According to r2SCAN, the (001) surface of AuIn2 in P21/m (ending in In over Au) has a mean E_surf of 0.55 J m⁻² and an average isotropic surface stress (positive = tensile) of 0.7 N/m.

At the r2SCAN level, the MgZr3PdPt2Al2(011) surface in No. 38 (Pt termination above Zr, Zr, Pt and Al and, on the other side, Mg termination above ZrAl) shows a mean E_surf of 1.81 J m⁻² and an average isotropic surface stress (positive = tensile) of 1.3 N/m.

According to r2SCAN, a (11-2)-oriented surface of copper gallium aluminum selenide Cu3GaAl2Se6 in No. 5 (3 Cu termination above 3 Se, 3 Cu, 3 Se and Ga2Al and, on the other side, 3 Se termination above 3 Al, 3 Se and Ga2Al) has a mean E_surf of 0.49 J m⁻² and an average isotropic surface stress (positive = tensile) of 0.0 N/m.

According to r2SCAN, the (001) surface of CaV4O8 in Cm (ending in O over O and V and, on the other side, ending in O over V, O, O and Ca) has a mean E_surf of 1.08 J m⁻² and an average isotropic surface stress (positive = tensile) of 1.9 N/m.

At the r²SCAN+rVV10 level, a (0001)-oriented surface of strontium bismuth tin sulfide SrBi2SnS6 in No. 146 (Bi termination above 3 S and, on the other side, Sn termination above 3 S) shows a mean E_surf of 0.52 J m⁻² and an average isotropic surface stress (positive = tensile) of 0.2 N/m.

According to r2SCAN, a (10-11)-oriented surface of nickel boride Ni7B3 in No. 186 (B termination above 3 Ni and 2 Ni and, on the other side, Ni termination above Ni4B2) has a mean E_surf of 2.50 J m⁻² and an average isotropic surface stress (positive = tensile) of 2.0 N/m.

At the r2SCAN level, the intermetallic URhGa5(100) surface in No. 123 (URhGa2 termination above 3 Ga and, on the other side, 3 Ga termination above URhGa2) shows a mean E_surf of 1.40 J m⁻² and an average isotropic surface stress (positive = tensile) of 1.3 N/m.

At the r2SCAN level, the Sr2DyCu2GaO7(310) surface in No. 46 (Cu termination above Ga and, on the other side, Cu termination above SrO2) shows a mean E_surf of 1.32 J m⁻² and an average isotropic surface stress (positive = tensile) of 0.1 N/m.

According to r2SCAN, the type-I clathrate elemental silicon(110) surface (2 Si termination above 2 Si, Si and Si and, on the other side, Si termination above Si and 2 Si) has a mean E_surf of 1.30 J m⁻², an occupied surface-state energy referenced to the valence band top of 0.72 eV, an E_CBM − ESS (lowest unoccupied surface state) of 0.57 eV and an average isotropic surface stress (positive = tensile) of -0.2 N/m. As measured, Si (Fd-3m) has a surface energy of 1.81 J/m² (single crystal, (110) face, double cantilever beam).

At the r2SCAN level, the Sr6ScGa(BO3)6(02-21) surface in No. 148 (O termination above O (out of 3 O) and Sr and, on the other side, 2 O (out of 3 O) termination above B) shows a mean E_surf of 1.05 J m⁻² and an average isotropic surface stress (positive = tensile) of 0.6 N/m.

According to r2SCAN, a (101)-oriented surface of copper magnesium oxide Cu2MgO4 in No. 88 (a half layer of O termination above MgO and, on the other side, a half layer of O termination above O and Cu3O2) has a mean E_surf of 1.71 J m⁻² and an average isotropic surface stress (positive = tensile) of 0.3 N/m.

According to r2SCAN, a (10-11)-oriented surface of lanthanum niobium oxide LaNb7O19 in No. 150 (a half layer of O termination above O, La2NbO, O, 2 O and O and, on the other side, a half layer of O termination above O, NbO2, Nb, NbO, O, 2 O, O, Nb2O3 and O) has a mean E_surf of 1.03 J m⁻² and an average isotropic surface stress (positive = tensile) of 0.7 N/m.